Density, by material and method

IrSbAs (P21/c)
- calculated, DFT-r2SCAN: 10.81 g/cm³
- calculated, r2SCAN+rVV10: 10.92 g/cm³
- experiment: 11.04 g/cm³ (arsenopyrite, 298 K)

Mo3B2 (P4/mbm)
- calculated, DFT-r2SCAN: 9.05 g/cm³
- calculated, DFT-PBE: 8.949 g/cm³
- experiment: 9 g/cm³ (tetragonal)

SrCl2·6H2O (P321)
- calculated, r2SCAN+rVV10: 2.05 g/cm³
- experiment: 1.93 g/cm³ (288 to 298 K)

Mn3TeO6 (R-3)
- calculated, r2SCANh: 5.38 g/cm³
- calculated, r2SCAN+U: 5.28 g/cm³
- calculated, DFT-PBEsol: 5.366 g/cm³
- calculated, r2SCAN+U+rVV10: 5.34 g/cm³
- calculated, r2SCAN+rVV10: 5.41 g/cm³
- calculated, DFT-HSE06: 5.33 g/cm³
- calculated, DFT-r2SCAN: 5.36 g/cm³
- experiment: 5.31 g/cm³ (Mg3TeO6 type, X-ray density)

alpha-ZnAl2S4
- calculated, DFT-PBEsol: 3.314 g/cm³
- calculated, HSE06+D3: 3.39 g/cm³
- calculated, DFT-r2SCAN: 3.27 g/cm³
- calculated, rev-vdW-DF2: 3.25 g/cm³
- calculated, r2SCANh: 3.28 g/cm³
- calculated, DFT-PBE: 3.201 g/cm³
- calculated, DFT-HSE06: 3.27 g/cm³
- calculated, HSEsol: 3.34 g/cm³
- experiment: 3.306 g/cm³ (spinel, calculated from lattice parameter)

Na2UO4 (Cmmm)
- calculated, r2SCAN+rVV10: 5.23 g/cm³
- calculated, DFT-r2SCAN: 5.11 g/cm³
- experiment: 5.71 g/cm³ (orthorhombic)

Ba2DySbO6 (Fm-3m)
- calculated, DFT-PBE: 7.06 g/cm³
- calculated, DFT-r2SCAN: 7.25 g/cm³
- calculated, DFT-PBEsol: 7.301 g/cm³
- experiment: 7.259 g/cm³ (cubic)

rock-salt VN
- calculated, r2SCAN+rVV10: 6.09 g/cm³
- calculated, DFT-PBE: 6.176 g/cm³
- calculated, DFT-r2SCAN: 6.23 g/cm³
- calculated, DFT-PBEsol: 6.37 g/cm³
- experiment: 6.11 g/cm³ (cubic)
- experiment: 6.102 g/cm³ (NaCl type, X-ray density)
- experiment: 6080 kg/m³, or 6.08 g/cm³ (cubic)
- experiment: 6.04 g/cm³ (rocksalt, X-ray density)